{"formula": "calcite-type AlBO₃ (101̄4) surface", "xc": "r²SCAN", "surface ionization potential [eV]": 7.8}